Computed values

Formula  Space group  System  Theory  Remark  Result
Sr4SbTe2Br  I4/mmm  -  r2SCAN+rVV10  -  E_form -1.88 eV/atom
RbMgAuTe2  Cmme  -  r2SCAN+rVV10  -  V/N 33.3 Å^3/atom
K2NaNbSe4  I-42m  (100) surface plane, thickness t = 4.0 Å  HSE  -  avg. NN distance r_NN 2.746 Å; film thickness measured between the outermost atomic centers 2.542 Å; shortest interatomic distance 2.418 Å
BiScMoO6  P-31c  -  r²SCAN  -  hull distance 75 meV atom⁻¹; crystal binding energy relative to isolated atoms 5.58 eV/atom; theoretical density 6.24 g/cc; ΔH_f (incl. SOC) -2.297 eV/atom
CdCu6Si  P-6m2  -  TM  doubtful: it includes the strain energy of another functional's geometry  E_form -0.02 eV/atom
Cs2CuAuBr2Cl4  I4/mmm  -  r2SCAN+rVV10  -  principal EFG component V_zz at the Cl site 26.1 ×10²¹ V/m²; (V_xx − V_yy)/V_zz at the Cl site 0.05; absolute value of the nuclear quadrupole coupling constant of chlorine 51.7 MHz; highest nuclear quadrupole resonance frequency of chlorine 25.8 MHz
Ti3NbN4  Pm-3m  Zr substituting for Ti, 1 in 12  GGA-PBEsol  -  energy of substitution 0.28 eV
LaYS3  Pnma  -  r2SCAN and r2SCAN+rVV10  -  highest LO frequency of the IR-active modes 367 1/cm
Mg3Au3Zn2  Immm  -  r²SCAN  -  absorptive part of the interband relative permittivity at 3 eV 5.0; absorptive part of the interband relative permittivity at 5 eV 2.7
Ce2Pt8P  Amm2  -  r²SCAN  -  V/N 18.4 Å^3/atom
CaCuZn3  Cmcm  -  r²SCAN  -  hyperbolic spectral bandwidth Δ(ħω) 0.00 eV; avg. Im ε_inter for λ from 800 to 2500 nm 39
h-BN  P6_3/mmc  N_B center  r²SCAN  the host may rearrange around N_B(-1)  (0/−) charge transition level above the VBM 4.44 eV